Simulation summary

ordered W₀.₅Mo₀.₅Se₂ (C2/m) | SevenNet-0+D3(BJ) (machine-learned potential) | volume of the unit cell (24 atoms) 482.4 Å³ | volume per atom 20.10 Å³
ordered W₀.₆Mo₀.₄ (C2/m) | EAM (force field) | volume of the unit cell (10 atoms) 158.7 Å³
N₅Nb₂Ta₂Ti (R3m) | GGA-PBE | unit cell volume (hexagonal axes) 317.0 Å³ | number of formula units Z 3
Fe6GaSi (R-3m) | PET-OMat-S (machine-learned potential) | volume of the conventional unit cell (hexagonal axes) 272.7 Å³ | number of formula units Z 3